First-principles data

MgB2C2 [Pnnm] (at 15 GPa) was studied in PBEsol, where its lowest optical phonon at the zone centre (negative if imaginary) equals 173.2 cm⁻¹, its mean lattice thermal conductivity at 300 K equals 63.95 W/(m K) and its mean lattice thermal conductivity at 300 K with a single isotope of each element equals 72.41 W/(m K).
Within r2SCAN, a disordered solid solution of Mg2Ge0.743Si0.257 [Fm-3m, #225] is found to have a volume of 21.4 Å³ per atom.
D022 TiAl3 [I4/mmm] was studied in r2SCAN, where its tensile strain at the peak stress equals 28 % and its ideal tensile strength along c equals 27.5 GPa.
C13H16F3NO [P-1, #2] was studied in r2SCAN+rVV10, where its energy above hull equals 184 meV/atom, its cohesive energy equals 4.72 eV/atom and its density equals 1.38 g/cm³.
Nb3TeCl7 [P-3m1, #164] was studied in r2SCAN + SOC (remark: The undoped crystal's own electrons and holes change the coefficient by 10 μV/K or more up to 10¹⁸ per cm³ at 600 K and up to 10²⁰ at 900 K, and the second set's often at heavier doping and lower temperature too. Those values, of which some even have their sign reversed, hang on the gap, and on giving electrons and holes the same relaxation time. r2SCAN usually makes a gap too narrow. HSE06 gives these bands a gap of 1.57 eV; The holes are so heavy that they may hop rather than move in bands, which the calculation assumes), where its undoped Seebeck coefficient (a, 600 K) equals -170 μV/K and its undoped Seebeck coefficient (a, 900 K) equals -190 μV/K.
Within r2SCAN, CaMg11Pd [C2/m] is found to have a mean Bader basin volume (Ca) of 17.2 Å³, a mean Bader basin volume (Mg) of 15.4 Å³ and a mean Bader basin volume (Pd) of 72.7 Å³.
Within r2SCAN, Ca2Pt3Ge5 [Ibam, #72] is found to have a width of hyperbolic range of 0.00 eV and a mean interband ε2 from 800 to 2500 nm of 36.
the junction between Sr0.5Ca0.5ZrO3 and La0.5Y0.5ScO3 on a (001) La0.5Y0.5ScO3 substrate was studied in a dielectric-dependent hybrid + SOC (remark: this method failed a lab check: barrier for electrons), where its electron barrier from the first layer into the second equals 0.905 eV.
Within r2SCAN, KCu2AsS3 [P-1, #2] is found to have a static permittivity that screens a point charge of 11.1.
An excess electron self-trapped as a small polaron in Ba3In2O6 [I4/mmm, #139] was studied in r2SCAN (remark: no self-trapped carrier was found), where its trapping energy equals 0.00 eV.
Within PBEsol, SiGe [Amm2] (+3% shear strain between [100] and [001]) is found to have a lowest optical phonon at the zone centre (negative if imaginary) of 64.46 cm⁻¹.
Within r2SCAN+rVV10, Sn3Se4 [R-3m] (at 300 K) (remark: metallic, and in good metals electrons carry most of the heat; the lattice part leaves out scattering by electrons, so may be too high) is found to have a lattice thermal conductivity of 1.8 W/(m K), an isotopically pure lattice thermal conductivity of 1.8 W/(m K), a lattice thermal conductivity in 100 nm grains of 1.4 W/(m K), a lattice thermal diffusivity of 1.1 mm²/s, an isochoric heat capacity of 1.53 MJ/(m³ K) and a heat capacity weighted anharmonic linewidth percent of frequency of 2.3.